First-principles data

At the r²SCAN level, Sr3Pd7Pt2 in R-3m shows an interband ε2 (3 eV) of 10 and an interband ε2 (5 eV) of 5.1.